First-principles data

| Compound | Symmetry | Theory | Result |
|---|---|---|---|
| monoclinic AlGa3InP5 | Cm | PET-OMat-S (machine-learned potential) | cell volume V (20 atoms) 437.6 Å³ |
| SiSe2 | I-42d | DFT (PBE) | cell volume V 330.0 Å³; number of atoms in the cell 12 |
| CaYNi4In2 | Pmm2 | r2SCAN meta-GGA | cell volume V (8 atoms) 142.1 Å³; volume per atom 17.76 Å³ |
| NH4NaLi2(SO4)2 | C2 | r2SCAN meta-GGA | volume of the unit cell 1131 Å³; number of formula units Z 6 |
| tetragonal Mn4CaRbSb4 | P4/mmm | DFT (PBE) | cell volume V (Z = 1) 262.1 Å³ |
| Co4Al2Si3Ge | Cm | DFT (PBEsol) | conventional cell volume 246.2 Å³; number of formula units Z 2 |
| cubic LuKCs2Cl6 | Fm-3m | HSE06 hybrid DFT | unit-cell volume 1404 Å³; number of atoms in the cell 40 |
| monoclinic Sb4Se2S3 | C2/c | DFT-LDA | unit cell volume (36 atoms) 984.5 Å³ |
| tetragonal Cu4Os3Ti5 | P4/mmm | DFT (PBE) | volume of the conventional unit cell (Z = 1) 169.4 Å³ |
| orthorhombic RuHfB4 | Cmmm | r2SCAN meta-GGA | volume of the unit cell 225.4 Å³; number of formula units Z 4 |
| CaC2-type LuC2 | I4/mmm | DFT (PBEsol) | conventional cell volume (Z = 2) 73.86 Å³ |
| trigonal Sn2PdNi2 | P3m1 | r2SCAN meta-GGA | volume of the conventional unit cell 81.55 Å³; number of atoms in the cell 5; volume per atom 16.31 Å³ |